DFT results

## Ta6SnSb (Pm-3)
MS2 results
remark: doubtful: the cell and its end members may not have kept one structure
Ta3Sb–Ta3Sn mixing energy (Pm-3n endmembers as reference): -4.448 meV atom⁻¹